Calculated properties

NaNdBr4 [P-1], gap: G0W0
functional: derived from HSE06, and from the Bethe-Salpeter equation (on r2SCAN's bands, from G0W0's gap), with any spin-orbit correction
photon energy of the first bright exciton, with its try's spin-orbit shift: 5.21 eV